Task: estimate the DFT-HSE06 result for a Li-on-Hg substitution in Cd1 Hg1 Se1 Te1 (R3m).
Answer: (0/−) acceptor level above the valence band 0.03 eV and (0/−) acceptor level below the conduction band 0.38 eV

Task: estimate the r2SCAN+rVV10 with HSE06 band edges result for a F-on-S substitution in Cd4 S1 Te3 (Pmm2).
Answer: (+/−) transition level above the valence band 1.01 eV and (+/−) transition level below the conduction band 0.34 eV